Simulation summary

Task: estimate the GGA-PBEsol result for CdHgVO4 (Cm).
Answer: theoretical energy band gap 0.00 eV

Task: estimate the r2SCAN meta-GGA result for Ag4SiGeS6 (Cm).
Answer: average volume per atom 21.8 Å³/atom

Q: What does r2SCAN meta-GGA give for BaNiCuSi (No. 186)?
A: The Re(ε) at 633 nm is -3.6 and the imaginary dielectric function ε2(633 nm) is 10.

Q: What does r2SCAN+U give for CoAlW2O8 (No. 2)?
A: The energy separation to the next valence band of the same spin is 0.12 eV.

Q: What does r2SCAN+U give for NiAlCrO4 (No. 91)?
A: The unsigned quadrupole coupling constant (QCC) of Al is 2.33 MHz, the position of the highest-frequency peak in the aluminum NQR spectrum is 0.628 MHz, the Vzz at the Cr nucleus is 0.81 ×10²¹ V/m², the asymmetry parameter of the electric field gradient at Cr is 0.47, the unsigned quadrupole coupling constant (QCC) of Cr is 2.94 MHz and the position of the highest-frequency peak in the chromium NQR spectrum is 1.52 MHz.

Task: estimate the r2SCAN+U result for a random alloy of In2V0.625Ti0.375O5 (Pna21).
Answer: ΔE_mix 0.5 meV per atom, interaction parameter Ω 0.016 eV per shared site, total spin moment per atom 0.08 Bohr magnetons per atom, mass per unit volume 6.33 g/cc and unit-cell volume increase over the Vegard value 0.0 %

Q: What does r2SCAN+rVV10 give for ordered InTe0.5Se0.5 (No. 99) (remark: metallic, and in good metals electrons carry most of the heat)?
A: The electronic thermal conductivity at room temperature from the Wiedemann–Franz law (PBEsol) is 22 W m-1 K-1, the B/G is 2.88, the P-wave velocity VP is 3.07 km/s, the transverse speed of sound is 1.50 km/s, the average sound velocity is 1.68 km/s, the characteristic Debye temperature Θ is 166 K and the minimal lattice thermal conductivity (k_min) is 0.37 W m-1 K-1.

Q: What does r2SCAN meta-GGA give for a randomly substituted solid solution of Fe0.25Zr0.75Pt3 (No. 221)?
A: The average volume per atom is 15.9 Å³/atom.